DFT results

Crystal; Symmetry; Functional; Result
Ni₅In; P6̄2m; PBEsol+DMFT; electronic heat capacity coefficient γ 59.742 mJ/(mol K²)
Zn₂SrAs₂; P3̄m1; DFT (PBEsol); entropy at 298.15 K 187.35 J/(mol K)
RhSr₂As; Amm2; r2SCAN+rVV10; "energy above hull 132 meV/atom; cohesive energy 4.01 eV/atom; states at Fermi level 0.32 per eV per atom; unenhanced Sommerfeld coefficient 3.04 mJ/(mol K²); density 5.45 g/cm³"
InCo₄La₇Ge₁₂; P4/m; r2SCAN meta-GGA; "energy above hull 78 meV/atom; cohesive energy 4.61 eV/atom; states at Fermi level 0.41 per eV per atom; unenhanced Sommerfeld coefficient 23.5 mJ/(mol K²); density 7.23 g/cm³"
Mn4Ta2O9; P-3c1; r2SCAN+U; "isochoric heat capacity (50 K) 46 J/(mol K); isochoric heat capacity (100 K) 130 J/(mol K); isochoric heat capacity (200 K) 242 J/(mol K); isochoric heat capacity (298 K) 296 J/(mol K); isochoric heat capacity (600 K) 350 J/(mol K); isochoric heat capacity (1000 K) 364 J/(mol K)"
TiBeRbSe₃; P2₁/m; r2SCAN+rVV10; "energy above hull 8 meV/atom; cohesive energy 4.23 eV/atom; states at Fermi level 0.17 per eV per atom; unenhanced Sommerfeld coefficient 2.34 mJ/(mol K²); density 4.33 g/cm³"
Al₄CuIr₃Y₂; P4̄m2; r2SCAN meta-GGA; "energy above hull 70 meV/atom; cohesive energy 5.62 eV/atom; states at Fermi level 0.57 per eV per atom; unenhanced Sommerfeld coefficient 13.5 mJ/(mol K²); density 8.72 g/cm³; formation energy with spin-orbit coupling -0.823 eV/atom"
Bi₅MnZr₁₀; I422; r2SCAN meta-GGA; "energy above hull 0.0 meV/atom; cohesive energy 4.89 eV/atom; states at Fermi level 0.71 per eV per atom; unenhanced Sommerfeld coefficient 26.7 mJ/(mol K²); density 9.11 g/cm³; formation energy with spin-orbit coupling -0.384 eV/atom"
In₂ZnPd₃Zr₃; Amm2; r2SCAN meta-GGA; "energy above hull 4 meV/atom; cohesive energy 4.61 eV/atom; states at Fermi level 0.36 per eV per atom; unenhanced Sommerfeld coefficient 7.65 mJ/(mol K²); density 8.76 g/cm³"
PtSnNbSe₆; R3; PBEsol+DMFT; electronic heat capacity coefficient γ 9.234 mJ/(mol K²)
KSn2Cl5; I4/mcm; r2SCAN+rVV10; "vibrational entropy (50 K) 63.2 J/(mol K); vibrational entropy (100 K) 150.4 J/(mol K); vibrational entropy (200 K) 269.6 J/(mol K); vibrational entropy (298 K) 344.8 J/(mol K); vibrational entropy (600 K) 482.4 J/(mol K); vibrational entropy (1000 K) 583.2 J/(mol K)"
Pd5GaAs; P4/mmm; r2SCAN meta-GGA; "energy above hull 0.0 meV/atom; cohesive energy 4.25 eV/atom; states at Fermi level 0.12 per eV per atom; unenhanced Sommerfeld coefficient 2.03 mJ/(mol K²); density 10.42 g/cm³"